According to r2SCAN meta-GGA, CuAl3As2Se2 (space group P-4m2) has a root mean square displacement (RMSD) of aluminum atoms along a single axis at 0 K of 5.2 pm, a root mean square displacement (RMSD) of aluminum atoms along a single axis at 300 K of 9.2 pm, a root mean square displacement (RMSD) of copper atoms along a single axis at 0 K of 5.4 pm, a root mean square displacement (RMSD) of copper atoms along a single axis at 300 K of 13.1 pm, a root mean square displacement (RMSD) of arsenic atoms along a single axis at 0 K of 4.1 pm and a root mean square displacement (RMSD) of arsenic atoms along a single axis at 300 K of 8.5 pm. According to r2SCAN meta-GGA, ordered Cd₀.₇₅Zn₀.₂₅Se (space group P4̄3m) has a root mean square displacement (RMSD) of zinc atoms along a single axis at 0 K of 5.1 pm, a root mean square displacement (RMSD) of zinc atoms along a single axis at 300 K of 12.8 pm, a root mean square displacement (RMSD) of selenium atoms along a single axis at 0 K of 4.5 pm, a root mean square displacement (RMSD) of selenium atoms along a single axis at 300 K of 11.7 pm, a root mean square displacement (RMSD) of cadmium atoms along a single axis at 0 K of 4.7 pm and a root mean square displacement (RMSD) of cadmium atoms along a single axis at 300 K of 13.8 pm.